r2SCAN+rVV10 predicts that Fr2Se2 (Immm) has a field gradient Vzz (Fr) of -6.66 ×10²¹ V/m², a field gradient's asymmetry (Fr) of 0.73, a field gradient Vzz (Se) of 61.1 ×10²¹ V/m² and a field gradient's asymmetry (Se) of 0.03.
r²SCAN gives LaMg$_{4}$Ge$_{2}$ (P4$_{2}$/mnm) a field gradient Vzz (La) of 4.59 ×10²¹ V/m², a field gradient's asymmetry (La) of 0.14, a quadrupole coupling size (La) of 22.9 MHz, a highest NQR line (La) of 4.89 MHz, a field gradient Vzz (Mg) of -0.34 ×10²¹ V/m² and a field gradient's asymmetry (Mg) of 0.00.
r2SCAN+U+rVV10 predicts that TlCuScCl$_{6}$ (C2) has a field gradient Vzz (Sc) of -1.80 ×10²¹ V/m², a field gradient's asymmetry (Sc) of 0.62, a quadrupole coupling size (Sc) of 9.57 MHz and a highest NQR line (Sc) of 1.97 MHz.
r²SCAN gives NaTlBe$_{2}$F$_{6}$ (C2/c) a field gradient Vzz (Na) of 1.09 ×10²¹ V/m², a field gradient's asymmetry (Na) of 0.45, a quadrupole coupling size (Na) of 2.73 MHz, a highest NQR line (Na) of 1.41 MHz, a field gradient Vzz (Tl) of 3.48 ×10²¹ V/m² and a field gradient's asymmetry (Tl) of 0.05.
r2SCAN+rVV10 predicts that Fr3As2Br9 (P-3m1) has a field gradient Vzz (As) of -3.17 ×10²¹ V/m², a field gradient's asymmetry (As) of 0.00, a quadrupole coupling size (As) of 23.8 MHz and a highest NQR line (As) of 11.9 MHz.
r²SCAN predicts that AuSn$_{3}$As$_{2}$ (Immm) has a field gradient Vzz (As) of -1.88 ×10²¹ V/m², a field gradient's asymmetry (As) of 0.35, a quadrupole coupling size (As) of 14.2 MHz and a highest NQR line (As) of 7.22 MHz.
r²SCAN predicts that Th$_{3}$WN$_{6}$ (Cmc2$_{1}$) has a field gradient Vzz (W) of -32.0 ×10²¹ V/m² and a field gradient's asymmetry (W) of 0.20.
r2SCAN+rVV10 gives GeS$_{2}$ (Ibam) a field gradient Vzz (Ge) of -2.32 ×10²¹ V/m², a field gradient's asymmetry (Ge) of 0.82, a quadrupole coupling size (Ge) of 11.0 MHz, a highest NQR line (Ge) of 1.72 MHz, a field gradient Vzz (S) of -17.3 ×10²¹ V/m² and a field gradient's asymmetry (S) of 0.58.
r²SCAN gives RbHB$_{2}$P$_{2}$O$_{9}$ (P2$_{1}$/c) a field gradient Vzz (Rb) of -2.06 ×10²¹ V/m², a field gradient's asymmetry (Rb) of 0.82, a quadrupole coupling size (Rb) of 6.65 MHz, a highest NQR line (Rb) of 3.68 MHz, a field gradient Vzz (H) of 1.40 ×10²¹ V/m² and a field gradient's asymmetry (H) of 0.22.
r²SCAN predicts that Ca$_{4}$PtO$_{6}$ (R-3c) has a field gradient Vzz (O) of 11.8 ×10²¹ V/m², a field gradient's asymmetry (O) of 0.16, a quadrupole coupling size (O) of 7.28 MHz and a highest NQR line (O) of 2.17 MHz.
r²SCAN gives Ba$_{2}$Pd$_{6}$InBi (C2/m) a field gradient Vzz (Ba) of 1.93 ×10²¹ V/m², a field gradient's asymmetry (Ba) of 0.10, a quadrupole coupling size (Ba) of 11.0 MHz, a highest NQR line (Ba) of 5.51 MHz, a field gradient Vzz (In) of -25.7 ×10²¹ V/m² and a field gradient's asymmetry (In) of 0.09.
r²SCAN gives Hf$_{4}$NS$_{5}$ (C2/m) a field gradient Vzz (N) of -1.08 ×10²¹ V/m², a field gradient's asymmetry (N) of 0.45, a quadrupole coupling size (N) of 0.533 MHz and a highest NQR line (N) of 0.459 MHz.
r²SCAN gives NbPd$_{4}$Cu (C2/m) a field gradient Vzz (Nb) of 3.83 ×10²¹ V/m², a field gradient's asymmetry (Nb) of 0.37, a quadrupole coupling size (Nb) of 29.7 MHz, a highest NQR line (Nb) of 4.89 MHz, a field gradient Vzz (Cu) of 4.42 ×10²¹ V/m² and a field gradient's asymmetry (Cu) of 0.15.
r2SCAN+rVV10 predicts that C$_{8}$H$_{7}$Cl$_{4}$N$_{2}$O$_{2}$ (P2$_{1}$/m) has a field gradient Vzz (O) of -14.9 ×10²¹ V/m², a field gradient's asymmetry (O) of 0.41, a quadrupole coupling size (O) of 9.24 MHz and a highest NQR line (O) of 2.69 MHz.
r²SCAN gives SrZnSnF6 (P312) a field gradient Vzz (Sr) of 7.85 ×10²¹ V/m², a field gradient's asymmetry (Sr) of 0.00, a quadrupole coupling size (Sr) of 57.9 MHz, a highest NQR line (Sr) of 9.65 MHz, a field gradient Vzz (Zn) of 0.38 ×10²¹ V/m² and a field gradient's asymmetry (Zn) of 0.00.
r²SCAN predicts that Ta$_{4}$V$_{2}$Au$_{3}$C$_{3}$ (C2/c) has a field gradient Vzz (V) of 1.33 ×10²¹ V/m², a field gradient's asymmetry (V) of 0.19, a quadrupole coupling size (V) of 1.67 MHz and a highest NQR line (V) of 0.357 MHz.
r²SCAN gives HfRh$_{5}$Si (P4/mmm) a field gradient Vzz (Hf) of -0.72 ×10²¹ V/m², a field gradient's asymmetry (Hf) of 0.00, a quadrupole coupling size (Hf) of 58.3 MHz, a highest NQR line (Hf) of 12.5 MHz, a field gradient Vzz (Si) of 1.17 ×10²¹ V/m² and a field gradient's asymmetry (Si) of 0.00.
r2SCAN+rVV10 predicts that C$_{16}$H$_{12}$CdN$_{6}$S$_{4}$ (P2$_{1}$/c) has a field gradient Vzz (Cd) of 7.50 ×10²¹ V/m² and a field gradient's asymmetry (Cd) of 0.15.
r²SCAN predicts that ZnGeAsP (R3m) has a field gradient Vzz (Zn) of 8.81 ×10²¹ V/m², a field gradient's asymmetry (Zn) of 0.00, a quadrupole coupling size (Zn) of 26.0 MHz, a highest NQR line (Zn) of 7.80 MHz, a field gradient Vzz (Ge) of -8.31 ×10²¹ V/m² and a field gradient's asymmetry (Ge) of 0.00.
r²SCAN predicts that TiRhIrCu (Pmmm) has a field gradient Vzz (Cu) of -1.73 ×10²¹ V/m², a field gradient's asymmetry (Cu) of 0.50, a quadrupole coupling size (Cu) of 9.20 MHz and a highest NQR line (Cu) of 4.79 MHz.
r2SCAN+rVV10 gives CaYSb (I4/mmm) a field gradient Vzz (Ca) of 2.25 ×10²¹ V/m², a field gradient's asymmetry (Ca) of 0.20, a quadrupole coupling size (Ca) of 2.22 MHz, a highest NQR line (Ca) of 0.474 MHz, a field gradient Vzz (Y) of -4.32 ×10²¹ V/m² and a field gradient's asymmetry (Y) of 0.00.
r²SCAN gives Zr$_{2}$IrSi$_{2}$ (P4/mbm) a field gradient Vzz (Zr) of -4.26 ×10²¹ V/m², a field gradient's asymmetry (Zr) of 0.62, a quadrupole coupling size (Zr) of 18.1 MHz, a highest NQR line (Zr) of 5.11 MHz and a field gradient's asymmetry (Si) of 0.05.
r²SCAN gives TiNi$_{14}$Ga (P4/mmm) a field gradient Vzz (Ti) of -1.58 ×10²¹ V/m², a field gradient's asymmetry (Ti) of 0.00, a quadrupole coupling size (Ti) of 9.45 MHz, a highest NQR line (Ti) of 2.03 MHz, a field gradient Vzz (Ga) of 0.16 ×10²¹ V/m² and a field gradient's asymmetry (Ga) of 0.00.
r²SCAN predicts that Y$_{7}$Ru$_{2}$Te$_{2}$ (Imm2) has a field gradient Vzz (Ru) of -7.39 ×10²¹ V/m², a field gradient's asymmetry (Ru) of 0.99, a quadrupole coupling size (Ru) of 82.2 MHz and a highest NQR line (Ru) of 21.8 MHz.